Simulation summary

At the PBEsol+DMFT level, Ba2CoAgC [P4/mmm] shows an electronic specific heat coefficient of 20.160 mJ/(mol K²).

At the r²SCAN level, orthorhombic Dy2S3 [Pnma, no. 62] shows a S_vib(50 K) of 16.5 J/(mol K), a S_vib(100 K) of 52.0 J/(mol K), a S_vib(200 K) of 114.5 J/(mol K), a S_vib(298 K) of 159.0 J/(mol K), a S_vib(600 K) of 242.5 J/(mol K) and a S_vib(1000 K) of 305.5 J/(mol K).

According to r2SCAN+rVV10, amorphous Hf80Zr11Mg9 oxynitride with 35% N (remark: a learned potential made the glass) has a vibrational entropy at 300 K of 2.45 k_B per atom and a zero-point vibrational energy of 67.6 meV per atom.

At the r²SCAN level, Ag3Sn:Pd (7 Pd_Ag per 18 Ag sites) (remark: it fails the test of stability) shows a relative formation volume of -8.01 %, an enthalpy of formation of -0.243 eV/atom and a signed distance to the convex hull of competing phases (negative if stable) of 0.068 eV/atom.

At the PBEsol+DMFT level, trigonal VTaSnS6 [P-31m, no. 162] (remark: not the ground state) shows an electronic specific heat coefficient of 24.264 mJ/(mol K²).

According to r²SCAN, LaIr5P2 [Immm] has an energy above the ground-state hull of 0.0 meV per atom, an atomization energy per atom of 6.52 eV atom⁻¹, a D(EF) of 0.40 per eV per atom, a bare Sommerfeld coefficient of 7.52 mJ/(mol K²), a crystal density of 15.14 g/cm³ and a heat of formation with spin-orbit effects included of -0.713 eV atom⁻¹.

According to r²SCAN, rhombohedral Ir8YLa3 [R3m, no. 160] has an energy above the ground-state hull of 15 meV per atom, an atomization energy per atom of 6.86 eV atom⁻¹, a D(EF) of 0.35 per eV per atom, a bare Sommerfeld coefficient of 9.8 mJ/(mol K²), a crystal density of 15.07 g/cm³ and a heat of formation with spin-orbit effects included of -0.787 eV atom⁻¹.

According to r²SCAN, Ni3Al4(s) has a relative formation volume of -4.88 %, an enthalpy of formation of -441.7 kJ/mol and a signed distance to the convex hull of competing phases (negative if stable) of -1.75 kJ/mol.

According to r²SCAN, KPrPdO3 [C2/m] has a S_vib(50 K) of 12.6 J/(mol K), a S_vib(100 K) of 45.0 J/(mol K), a S_vib(200 K) of 106.8 J/(mol K), a S_vib(298 K) of 154.8 J/(mol K), a S_vib(600 K) of 250.2 J/(mol K) and a S_vib(1000 K) of 324.6 J/(mol K).

According to r²SCAN, cubic MoWVNb [F-43m, no. 216] has an energy above the ground-state hull of 58 meV per atom, an atomization energy per atom of 6.23 eV atom⁻¹, a D(EF) of 0.72 per eV per atom, a bare Sommerfeld coefficient of 6.84 mJ/(mol K²), a crystal density of 11.25 g/cm³ and a heat of formation with spin-orbit effects included of -0.045 eV atom⁻¹.

At the r²SCAN level, orthorhombic In3Sc4Si [Pmm2, no. 25] shows an energy above the ground-state hull of 138 meV per atom, an atomization energy per atom of 3.99 eV atom⁻¹, a D(EF) of 0.82 per eV per atom, a bare Sommerfeld coefficient of 15.44 mJ/(mol K²) and a crystal density of 5.05 g/cm³.

According to r2SCAN+U+rVV10, trigonal Mn3Rb6Br14 [P3, no. 143] has an energy above the ground-state hull of 59 meV per atom, a D(EF) of 0.27 per eV per atom, a bare Sommerfeld coefficient of 14.5 mJ/(mol K²) and a crystal density of 3.59 g/cm³.

According to PBEsol+DMFT, orthorhombic Ni2NbSi2 [Fmmm, no. 69] has an electronic specific heat coefficient of 5.860 mJ/(mol K²).

At the r2SCAN+rVV10 level, amorphous 54SnO2-46ZnO (mol%) (remark: a learned potential made the glass) shows a vibrational entropy at 300 K of 2.56 k_B per atom and a zero-point vibrational energy of 64.2 meV per atom.

According to r²SCAN, tetragonal Mg3YCa2 [P4/mmm, no. 123] has an energy above the ground-state hull of 15 meV per atom, an atomization energy per atom of 2.32 eV atom⁻¹, a D(EF) of 0.76 per eV per atom, a bare Sommerfeld coefficient of 10.80 mJ/(mol K²) and a crystal density of 2.23 g/cm³.

According to r²SCAN, Y3Au2Ge4 [C2/m] has an energy above the ground-state hull of 23 meV per atom, an atomization energy per atom of 4.68 eV atom⁻¹, a D(EF) of 0.40 per eV per atom, a bare Sommerfeld coefficient of 8.55 mJ/(mol K²), a crystal density of 8.23 g/cm³ and a heat of formation with spin-orbit effects included of -0.837 eV atom⁻¹.